Ta3VIr4 in P2/m by DFT (r2SCAN) → R(450 nm) 57 %, R(550 nm) 52 %, R(633 nm) 49 %, R(650 nm) 48 %
Sc4Pt2Ag in R-3m, #166 by DFT (r2SCAN) → R(450 nm) 34 %, R(550 nm) 36 %, R(633 nm) 50 %, R(650 nm) 52 %
CaNi6Sn6 in Immm, #71 by DFT (r2SCAN) → R(450 nm) 48 %, R(550 nm) 47 %, R(633 nm) 48 %, R(650 nm) 47 %
Pd2AgGa8 in C2/m, #12 by DFT (r2SCAN) → R(450 nm) 73 %, R(550 nm) 73 %, R(633 nm) 73 %, R(650 nm) 72 %
Ca2ZnAl3 in Cm, #8 by DFT (r2SCAN) → R(450 nm) 60 %, R(550 nm) 60 %, R(633 nm) 59 %, R(650 nm) 58 %
Sr2Ag3Ga in Fmmm, #69 by DFT (r2SCAN) → R(450 nm) 68 %, R(550 nm) 66 %, R(633 nm) 66 %, R(650 nm) 67 %
Sc4CuZn2Ga in R-3m by DFT (r2SCAN) → R(450 nm) 45 %, R(550 nm) 47 %, R(633 nm) 49 %, R(650 nm) 49 %
Zr2Cu2Ga in Immm, #71 by DFT (r2SCAN) → R(450 nm) 43 %, R(550 nm) 55 %, R(633 nm) 60 %, R(650 nm) 61 %
Ag3Ga2Sn2 in P-1 by DFT (r2SCAN) → R(450 nm) 71 %, R(550 nm) 71 %, R(633 nm) 74 %, R(650 nm) 75 %
CaScZr2N4 in Imma, #74 by DFT (r2SCAN) → R(450 nm) 25 %, R(550 nm) 13 %, R(633 nm) 5 %, R(650 nm) 3 %
Pd12ZnAl3 in P4/mmm by DFT (r2SCAN) → R(450 nm) 61 %, R(550 nm) 66 %, R(633 nm) 62 %, R(650 nm) 60 %
Ta2CAs in R3m, #160 by DFT (r2SCAN) → R(450 nm) 47 %, R(550 nm) 46 %, R(633 nm) 44 %, R(650 nm) 44 %